When PaS₄I (space group P2₁/m, no. 11) is calculated with r2SCAN+rVV10, the cell volume V (Z = 2) is 355.3 Å³. When MgTiCdGa (space group Pmmm) is calculated with rMS-RPBEl, the cell volume V (4 atoms) is 72.41 Å³. When pyrochlore Bi2Sn2O7 (space group Fd-3m) is calculated with HSE06, the cell volume V (Z = 8) is 1191 Å³. We ran optB88-vdW on VMoP2 (space group Imm2) and found that its cell volume V is 113.1 Å³ and its number of atoms in the cell is 8.